Calculated properties

* TiRuNiAl [F-43m, No. 216]: DFT (r2SCAN) volume of the conventional unit cell 211.6 Å³, number of atoms in the cell 16, volume per atom 13.23 Å³
* InAg4Cd2Sn [R-3m, No. 166]: PET-OMAD-S (machine-learned potential) unit cell volume (hexagonal axes) 460.7 Å³, number of formula units Z 3
* AgBiO2 [P21/m]: r2SCAN+D4 volume of the conventional unit cell 140.3 Å³, number of atoms in the cell 8
* Co2CuAl3 [Cmmm, No. 65]: HSE12s unit-cell volume (12 atoms) 140.1 Å³, volume per atom 11.67 Å³
* V2CrPtN [P4/mmm, No. 123]: DFT (r2SCAN) conventional cell volume 61.05 Å³, number of formula units Z 1, volume per atom 12.21 Å³
* PbP [P-3m1, No. 164]: optB86b-vdW conventional cell volume (4 atoms) 96.82 Å³
* GeHgSTe [P4/mmm, No. 123]: DFT (PBEsol) cell volume (4 atoms) 94.58 Å³, volume per atom 23.64 Å³
* Sc3TiFe8 [R3m]: DFT (r2SCAN) volume of the conventional unit cell (hexagonal axes) 513.7 Å³, number of atoms in the cell 36
* BaSr2NiSi2O8 [P-3m1]: DFT (r2SCAN) cell volume V 182.2 Å³, number of atoms in the cell 14
* wurtzite ZnO [P63mc]: AM05 unit cell volume 47.22 Å³, number of formula units Z 2, volume per atom 11.80 Å³
* MgSiN2 [P3m1, No. 156]: WC unit cell volume 44.09 Å³, number of atoms in the cell 4
* CuMn3O8 [R-3m]: r2SCAN+U cell volume (hexagonal axes, Z = 3) 394.2 Å³
* HfZr2TiO8 [C222, No. 21]: DFT (LDA) unit cell volume 314.8 Å³, number of formula units Z 2
* Sr2TiSnO6 [I4/m, No. 87]: MS-B86bl unit cell volume (Z = 2) 259.3 Å³
* Cd5ZnS5Se [P3m1, No. 156]: DFT (PBE) unit-cell volume (12 atoms) 307.6 Å³
* L12-ordered NiPt3: DFT (LDA) cell volume (4 atoms) 54.77 Å³
* W2N [P63/mmc, No. 194]: DFT (r2SCAN) volume of the conventional unit cell 72.66 Å³, number of atoms in the cell 6
* hcp Hf [P63/mmc, No. 194]: BEEF-vdW unit cell volume (2 atoms) 44.93 Å³, volume per atom 22.46 Å³
* eta2-AlCu [C2/m, No. 12]: DFT (r2SCAN) cell volume V (20 atoms) 273.6 Å³
* TiRuO4 [Cmmm, No. 65]: DFT (r2SCAN) conventional cell volume 126.6 Å³, number of atoms in the cell 12
* ReCoCu2AuGe [C2/m]: DFT (r2SCAN) unit cell volume 988.6 Å³, number of formula units Z 12, volume per atom 13.73 Å³
* Li2CuBr4 [C2/m, No. 12]: DFT (r2SCAN) unit cell volume (Z = 2) 324.0 Å³
* Li2RhO2F [P-3m1, No. 164]: DFT (r2SCAN) volume of the conventional unit cell 54.56 Å³, number of formula units Z 1, volume per atom 9.094 Å³
* Cs5Sb2Br12 [C2/m]: r2SCAN+rVV10 unit cell volume 1818 Å³, number of atoms in the cell 38
* TlAgO(SeO4) [C2/c, No. 15]: DFT (r2SCAN) cell volume 471.7 Å³, number of atoms in the cell 32
* CuAl2 [P2/m]: PET-MAD-S 1.6 (machine-learned potential) cell volume V (Z = 2) 84.54 Å³
* rock-salt GeS: rev-vdW-DF2 cell volume V (8 atoms) 158.4 Å³
* Si2CGe [P-4m2, No. 115]: PET-MAD-S 1.6 (machine-learned potential) unit-cell volume 59.79 Å³, number of formula units Z 1, volume per atom 14.95 Å³
* antifluorite Mg2Pb: PW91 conventional cell volume 332.3 Å³, number of formula units Z 4, volume per atom 27.69 Å³
* TaNbC [P3m1]: PET-MAD-S 1.6 (machine-learned potential) unit cell volume 41.86 Å³, number of atoms in the cell 3
* ScIr2Pb [Fm-3m, No. 225]: DFT (PBEsol) cell volume V (Z = 4) 275.1 Å³, volume per atom 17.20 Å³
* LiSrBi [P63/mmc]: DFT (PBEsol) volume of the unit cell (Z = 2) 171.3 Å³